{"compound": "SrZnInCd2", "space_group": "C2", "method": "HSE", "calculated Eg [eV]": 0.00}
{"compound": "MgFe2Se4", "space_group": "P-1", "method": "r²SCAN", "calculated Eg [eV]": 0.28}
{"compound": "C12H12N2O8U", "space_group": "P-1", "method": "r²SCAN+rVV10", "calculated Eg [eV]": 2.67}
{"compound": "C6H8O4", "space_group": "P1", "system": "under 4 GPa pressure", "method": "MN12-SX", "calculated Eg [eV]": 4.60}